| compound | symmetry | functional | remark | result |
|---|---|---|---|---|
| cubic Pr3Cu3Sb4 | I-43d | r2SCAN shifted to the HSE06 gap | 4f levels left out | long-wavelength refractive index 4.67; electronic dielectric constant 21.8; n(589 nm) 5.01; threshold energy for direct absorption of 1 per micrometer 0.73 eV; theoretical absorption onset energy minus bandgap 0.27 eV; threshold energy for direct absorption of 10 per micrometer 1.32 eV |
| LaPrBr5 | P21/m | r2SCAN+rVV10 shifted to the HSE06 gap | - | long-wavelength refractive index 2.34; electronic dielectric constant 5.46; n(589 nm) 2.29; double refraction at long wavelengths 0.368; birefringence (λ = 589 nm) 0.371; threshold energy for direct absorption of 1 per micrometer 1.13 eV |
| Yb2CoFeO6 | C2/m | r2SCAN+U shifted to the HSE06 gap | - | long-wavelength refractive index 2.21; electronic dielectric constant 4.87; n(589 nm) 2.29; double refraction at long wavelengths 0.046; birefringence (λ = 589 nm) 0.073; V-number 18 |
| cubic Rb2CaMgBr6 | Fm-3m | r2SCAN+rVV10 shifted to the HSE06 gap | - | long-wavelength refractive index 1.75; electronic dielectric constant 3.05; n(589 nm) 1.78; V-number 35; threshold energy for direct absorption of 1 per micrometer 5.69 eV; theoretical absorption onset energy minus bandgap 0.41 eV |
| monoclinic C10H12N8S2Zn | C2/c | r2SCAN+rVV10 shifted to the HSE06 gap | - | long-wavelength refractive index 1.71; electronic dielectric constant 2.93; n(589 nm) 1.74; double refraction at long wavelengths 0.277; birefringence (λ = 589 nm) 0.303; V-number 32 |
| trigonal PbHoInBr6 | P-31c | r2SCAN+rVV10 shifted to the HSE06 gap | - | long-wavelength refractive index 2.05; electronic dielectric constant 4.19; n(589 nm) 2.14; double refraction at long wavelengths 0.047; birefringence (λ = 589 nm) 0.052; V-number 15 |
| Ca6N3H2Br | P-3m1 | r2SCAN shifted to the HSE06 gap | - | long-wavelength refractive index 2.14; electronic dielectric constant 4.58; n(589 nm) 2.26; double refraction at long wavelengths 0.058; birefringence (λ = 589 nm) 0.085; V-number 12 |
| C12H8IN3 | P-1 | r2SCAN+rVV10 shifted to the HSE06 gap | - | long-wavelength refractive index 2.01; electronic dielectric constant 4.03; n(589 nm) 2.10; double refraction at long wavelengths 0.491; birefringence (λ = 589 nm) 0.584; V-number 14 |